First-principles data

HfV₃OF₁₇ [Pc, monoclinic]
functional: r²SCAN+U+rVV10
sliding energy barrier: 1.66 meV/Å^2

magnesium ditelluride (MgTe₂) [P3̄m1, trigonal]
functional: vdW-DF3-opt2
sliding energy barrier: 18.69 meV/Å^2
interlayer slip barrier (harder-to-shear interface if there are two): 18.69 meV/Å^2

CdSbBr [P2₁/m, monoclinic]
functional: rev-vdW-DF2
sliding energy barrier: 10.15 meV/Å^2
interlayer slip barrier (harder-to-shear interface if there are two): 10.15 meV/Å^2

niobium diselenide (NbSe₂) [P6̄2c, hexagonal]
functional: r²SCAN+rVV10
sliding energy barrier: 0.27 meV/Å^2
interlayer slip barrier (harder-to-shear interface if there are two): 0.27 meV/Å^2

GaAlS₃ [P3̄m1, trigonal]
functional: r²SCAN+rVV10
sliding energy barrier: 1.30 meV/Å^2
interlayer slip barrier (harder-to-shear interface if there are two): 1.35 meV/Å^2

Y₂CICl [P321, trigonal]
functional: r²SCAN+rVV10
sliding energy barrier: 0.22 meV/Å^2
interlayer slip barrier (harder-to-shear interface if there are two): 0.24 meV/Å^2

BiI3-type vanadium(III) bromide
functional: r²SCAN+rVV10
sliding energy barrier: 1.13 meV/Å^2

Ta2Se [P4/nmm]
functional: optB86b-vdW
sliding energy barrier: 7.60 meV/Å^2
interlayer slip barrier (harder-to-shear interface if there are two): 7.60 meV/Å^2

boron trioxide (B₂O₃) [R3̄, rhombohedral]
functional: optB86b-vdW
sliding energy barrier: 1.93 meV/Å^2